Calculated properties

crystal  space group  method  result  experiment
C19H10BrCl3O  P-1  r²SCAN+rVV10  convex hull distance ΔE_hull 242 meV per atom; cohesive energy (E_coh) 5.27 eV/atom; calculated density 1.78 g/cm3  -
RaEuF5  C2/c  DFT (r2SCAN)  convex hull distance ΔE_hull 0.0 meV per atom; cohesive energy (E_coh) 5.21 eV/atom; calculated density 6.88 g/cm3; ΔEf with SOC -4.069 eV/atom  -
rhombohedral TlAg₂RhF₆  R3̄, #148  DFT (r2SCAN)  convex hull distance ΔE_hull 30 meV per atom; cohesive energy (E_coh) 3.46 eV/atom; calculated density 6.77 g/cm3; ΔEf with SOC -1.583 eV/atom  -
Cs6HI2Cl3  C2/m  r²SCAN+rVV10  convex hull distance ΔE_hull 67 meV per atom; cohesive energy (E_coh) 2.91 eV/atom; calculated density 3.53 g/cm3; ΔEf with SOC -1.750 eV/atom  -
monoclinic RbK₂NpS₄  P2/m, #10  r²SCAN+rVV10  convex hull distance ΔE_hull 90 meV per atom; cohesive energy (E_coh) 4.00 eV/atom; calculated density 3.77 g/cm3; ΔEf with SOC -1.520 eV/atom  -
tetragonal K₂GaAlTe₄  I4̄, #82  r²SCAN+rVV10  convex hull distance ΔE_hull 50 meV per atom; cohesive energy (E_coh) 3.18 eV/atom; calculated density 4.05 g/cm3; ΔEf with SOC -0.839 eV/atom  -
trigonal K₂Li₄UO₆  P3̄m1, #164  DFT (r2SCAN)  convex hull distance ΔE_hull 155 meV per atom; cohesive energy (E_coh) 4.66 eV/atom; calculated density 4.14 g/cm3; ΔEf with SOC -2.331 eV/atom  -
C12H8Br2O  Ccc2  r²SCAN+rVV10  convex hull distance ΔE_hull 232 meV per atom; cohesive energy (E_coh) 5.11 eV/atom; calculated density 2.01 g/cm3  -
orthorhombic ordered Ba₀.₇₅Sr₀.₂₅S  Cmmm, #65  r²SCAN+rVV10  convex hull distance ΔE_hull 15 meV per atom; cohesive energy (E_coh) 5.06 eV/atom; calculated density 4.16 g/cm3  -
tetragonal CrSnAsO₆  P4₂nm, #102  r²SCAN+U  convex hull distance ΔE_hull 28 meV per atom; calculated density 6.10 g/cm3; ΔEf with SOC -1.849 eV/atom  -
AcIO4  P21/c  DFT (r2SCAN)  convex hull distance ΔE_hull 29 meV per atom; cohesive energy (E_coh) 4.52 eV/atom; calculated density 7.41 g/cm3; ΔEf with SOC -1.813 eV/atom  -
SrMoN3  P1  DFT (r2SCAN)  convex hull distance ΔE_hull 54 meV per atom; cohesive energy (E_coh) 5.11 eV/atom; calculated density 5.24 g/cm3  -
α-strontium metasilicate  -  DFT (r2SCAN)  convex hull distance ΔE_hull 0.0 meV per atom; cohesive energy (E_coh) 6.27 eV/atom; calculated density 3.65 g/cm3  density = 3.65 g/cm³ (monoclinic)
hexagonal Gd₃AgSnS₇  P6₃, #173  DFT (r2SCAN)  convex hull distance ΔE_hull 17 meV per atom; cohesive energy (E_coh) 4.84 eV/atom; calculated density 5.79 g/cm3; ΔEf with SOC -1.597 eV/atom  -
rhombohedral K₂Sn₂O₃  -  DFT (r2SCAN)  convex hull distance ΔE_hull 5 meV per atom; cohesive energy (E_coh) 3.98 eV/atom; calculated density 4.05 g/cm3; ΔEf with SOC -1.580 eV/atom  density = 3.98 g/cm³ (rhombohedral)
triclinic CaLa₂CoO₆  P1̄, #2  r²SCAN+U  convex hull distance ΔE_hull 43 meV per atom; calculated density 6.13 g/cm3  -